DFT results

With r2SCAN+U with independent particles and r2SCAN+U's gap, where absorption reaches 1 per μm, we obtain for triclinic ScVCl2F4 in P1, triclinic (gap: own, wavelength: 589, thickness: 500) (remark: by direct transitions alone, 0.16 eV above the indirect gap) a photon energy at which absorption reaches 1 per μm of 1.78 eV.

Calculations on orthorhombic RbSn2F5 in Imm2, orthorhombic (gap: G0W0, wavelength: 240, thickness: 500) with r2SCAN+rVV10 with independent particles and G0W0's gap, where absorption reaches 1 per μm (remark: by direct transitions alone, 0.06 eV above the indirect gap) yield a photon energy at which absorption reaches 1 per μm of 5.85 eV.

Calculations on orthorhombic Zn2SbBF4 in P2_12_12_1, orthorhombic with r2SCAN+rVV10 with independent particles and HSE06's gap, where absorption reaches 1 per μm yield a photon energy at which absorption reaches 1 per μm of 3.61 eV.

With r2SCAN+rVV10 with independent particles and HSE06's gap, where absorption reaches 1 per μm, we obtain for K2SnO2 in P212121 a photon energy at which absorption reaches 1 per μm of 3.20 eV.

Calculations on tetragonal Ba2ZnN2 in I4/mmm, tetragonal with r2SCAN+rVV10 with independent particles and HSE06's gap, where absorption reaches 1 per μm (remark: by direct transitions alone, 0.28 eV above the indirect gap) yield a photon energy at which absorption reaches 1 per μm of 1.52 eV.

Calculations on monoclinic NaMg4GaP4 in C2/m, monoclinic (gap: HSE06, wavelength: 589, thickness: 500) with r2SCAN with independent particles and HSE06's gap, where absorption reaches 1 per μm (remark: 0.89 eV above the gap) yield a photon energy at which absorption reaches 1 per μm of 2.40 eV.

With r2SCAN with independent particles and r2SCAN's gap, where absorption reaches 1 per μm, we obtain for SrGaSbO in R3m (remark: by direct transitions alone, 0.10 eV above the indirect gap) a photon energy at which absorption reaches 1 per μm of 1.44 eV.

Calculations on ScGaP2 in R3m with r2SCAN with independent particles and HSE06's gap, where absorption reaches 1 per μm (remark: by direct transitions alone, 1.24 eV above the indirect gap) yield a photon energy at which absorption reaches 1 per μm of 1.79 eV.

With r2SCAN+rVV10 with independent particles and HSE06's gap, where absorption reaches 1 per μm, we obtain for Ruddlesden-Popper Ba2SnO4 (remark: by direct transitions alone, 0.39 eV above the indirect gap) a photon energy at which absorption reaches 1 per μm of 4.85 eV.

With r2SCAN+rVV10 with independent particles and r2SCAN+rVV10's gap, where absorption reaches 1 per μm, we obtain for Ge2SCl2 in Cmcm a photon energy at which absorption reaches 1 per μm of 0.72 eV.

With r2SCAN+rVV10 with independent particles and HSE06's gap, where absorption reaches 1 per μm, we obtain for NbI2Cl3 in P21 (gap: HSE06, wavelength: 589, thickness: 500) (remark: by direct transitions alone, 0.10 eV above the indirect gap) a photon energy at which absorption reaches 1 per μm of 2.46 eV.

Calculations on stibiocolumbite (NbSbO4) with r2SCAN with independent particles and HSE06's gap, where absorption reaches 1 per μm (remark: by direct transitions alone, 0.10 eV above the indirect gap) yield a photon energy at which absorption reaches 1 per μm of 3.82 eV.